Crystal & Space group & Case & Theory & Remark & Result \\
\hline
PdFeOTe & P4/nmm & -1.5% uniaxial strain along [110], other dimensions held & r²SCAN & doubtful: it relaxed to a cell whose proportions differ from the given one's by over 8% & density of states within about 0.2 eV of the Fermi level 0.438 states/eV per atom; spin polarisation near the Fermi level -31.46 %; largest spin moment on one atom 3.721 μB; energy relative to the unstrained cell 3.133 meV/atom; uniaxial stress, positive in tension -3.821 GPa \\
Rh$_{3}$Al & I4/mmm & - & optB86b-vdW & - & density of states within about 0.2 eV of the Fermi level 0.867 states/eV per atom; mean Fermi velocity 2.154 10⁵ m/s \\
BaRu$_{2}$As$_{2}$ & - & thin film exposing the (101) face, thickness: approx. 8 Å, indexing: ordered cell, substitution: Sb for outermost As & BLYP & - & density of states within about 0.2 eV of the Fermi level 0.978 states/eV per atom \\
CrVZrN$_{3}$ & P3m1 & - & SOGGA11 & - & density of states within about 0.2 eV of the Fermi level 0.506 states/eV per atom; spin polarisation near the Fermi level -1.76 %; largest spin moment on one atom 2.225 μB \\
ordered SnS$_{0.5}$Se$_{1.5}$ & P3m1 & lattice parameters set to W$_{2}$SSe$_{3}$ values & r2SCAN-L & - & density of states within about 0.2 eV of the Fermi level 0.540 states/eV per atom \\
SnSi$_{2}$C$_{2}$ & R3m & - & TM & - & density of states within about 0.2 eV of the Fermi level 0.126 states/eV per atom \\
TiCo$_{5}$Al$_{4}$ & P4/mmm & - & r²SCAN & - & density of states within about 0.2 eV of the Fermi level 0.356 states/eV per atom; spin polarisation near the Fermi level 45.81 %; largest spin moment on one atom 0.869 μB \\
HfTa$_{4}$C$_{5}$ & I4/m & (001) face, 8.9 Å thick film & r2SCAN+SOC & doubtful & density of states within about 0.2 eV of the Fermi level 0.261 states/eV per atom \\
W$_{2}$ZnSi$_{3}$ & P4mm & - & LDA & - & density of states within about 0.2 eV of the Fermi level 0.625 states/eV per atom \\
InB$_{2}$P$_{2}$Sb & P3m1 & - & BEEF-vdW & - & density of states within about 0.2 eV of the Fermi level 0.118 states/eV per atom; shear modulus (Hill average) 51.40 GPa; Young's modulus (Hill average) 127.8 GPa; elastic constant C11 136.8 GPa; elastic constant C12 49.68 GPa; elastic constant C13 41.55 GPa \\
Ti$_{5}$Ge & Cmmm & lattice parameters set to Ti$_{5}$Sn values & PBEsol & - & density of states within about 0.2 eV of the Fermi level 1.300 states/eV per atom \\
KReF$_{6}$ & Fm$\bar{3}$m & +3% strain along the [110] axis, no transverse cell relaxation & WC & doubtful: the average over energy may be far from the value at the Fermi level itself, and can even change the other way & density of states within about 0.2 eV of the Fermi level 1.035 states/eV per atom \\